fcc niobium dihydride / MACE-MPA-0 (machine-learned potential) / unit cell volume (Z = 4): 94.37 Å³